Simulation summary

At the r2SCAN+rVV10 level, platinum ditelluride (space group Cmcm) shows a cell volume of 297.1 Å³, a number of formula units Z of 4 and a volume per atom of 24.76 Å³.